Simulation summary

Ti₂CrPtN (space group P4/mmm) | r²SCAN | ħω_p 3.22 eV | root-mean-square Fermi velocity 3.24 ×10⁵ m/s | figure of merit ρ_0λ 16.7 ×10⁻¹⁶ Ω m² | lowest Drude plasma frequency 3.03 eV | largest intraband plasma frequency 3.57 eV | product of resistivity and electron mean free path along the most favourable axis 14.0 ×10⁻¹⁶ Ω m²
SiH₃F (space group P2₁/c), under +2.25% shear between [001] and [010] | r2SCAN+D4 | total energy per atom referenced to zero strain 0.058 meV/atom | shear stress component 0.052 GPa
YAu (space group P63/mmc) | r²SCAN | density of states within about 0.2 eV of the Fermi energy 0.589 states/eV per atom
La3Zn2Ge4 (space group C2/m) | r²SCAN | electric field gradient V_zz at Zn -3.35 ×10²¹ V/m² | electric field gradient asymmetry η at the zinc nucleus 0.98 | Zn quadrupolar coupling magnitude 9.89 MHz | highest Zn NQR frequency 2.62 MHz